Simulation summary

Within DFT (r2SCAN), Zr3TiS8 (R-3m) is found to have a B<sub>0</sub> of 47 GPa.
the gadolinium aluminum vanadium sulfide Gd<sub>3</sub>AlVS<sub>7</sub> (P6<sub>3</sub>) (at 300 K) was studied in DFT (r2SCAN), where its frequency at which the normalised accumulated lattice thermal conductivity for 100 nm crystallites reaches 50% equals 45 cm-1 and its frequency at which the normalised accumulated lattice thermal conductivity for 100 nm crystallites reaches 90% equals 153 cm-1.
intermetallic HfZr<sub>2</sub>Zn<sub>2</sub> (P4/mbm) was studied in DFT (r2SCAN), where its distance between nearest zinc atoms equals 2.57 Å, its nearest-neighbour bond length d(Zr–Zn) equals 2.76 Å and its nearest-neighbour bond length d(Hf–Zn) equals 3.01 Å.
intermetallic Ca<sub>4</sub>Pd<sub>4</sub>Ga<sub>3</sub> (C2/c) was studied in DFT (r2SCAN), where its Drude plasma energy ħΩ_p equals 2.84 eV, its root-mean-square Fermi velocity equals 3.76 ×10⁵ m/s, its product of electrical resistivity ρ and carrier mean free path λ equals 25.4 ×10⁻¹⁶ Ω m², its plasma frequency along the direction where it is lowest equals 2.42 eV, its largest principal value of ω<sub>p</sub> equals 3.17 eV and its figure of merit ρλ along the optimal transport axis equals 21.8 ×10⁻¹⁶ Ω m².
Within DFT (r2SCAN), the (010) surface plane of yttrium rhodium selenide Y<sub>8</sub>RhSe<sub>7</sub> (Cmmm) is found to have an E<sub>ad</sub> (intact N<sub>2</sub>, r2SCAN) of -0.95 eV.
intermetallic CaPdPtGa<sub>2</sub> (I-4m2) was studied in DFT (r2SCAN), where its D(E<sub>F</sub>) with spin-orbit interaction equals 0.46 per eV per atom.
Within r²SCAN+U, KCu(HSeO<sub>3</sub>)<sub>2</sub>Cl (P2/c) is found to have an absolute value of eQV_zz/h at the copper nucleus of 94.9 MHz, a highest zero-field quadrupole resonance frequency of the Cu nuclei of 50.2 MHz, a hydrogen electric field gradient (V<sub>zz</sub>) of 2.70 ×10²¹ V/m², an EFG asymmetry parameter η at the H site of 0.14, an absolute value of eQV_zz/h at the hydrogen nucleus of 0.186 MHz and a highest zero-field quadrupole resonance frequency of the H nuclei of 0.146 MHz.
ordered Mg<sub>0.5</sub>Zn<sub>0.5</sub>SnTe<sub>2</sub> (P2/m) was studied in BEEF-vdW, where its ΔH<sub>f</sub> equals -0.36 eV atom⁻¹.